tetragonal WGe₂ [I4/mmm], dilute La solute by r²SCAN (remark: it replaces W; with a chemical potential of 0.0 eV for the replaced atom) → enthalpy of solution from the pure element 2.47 eV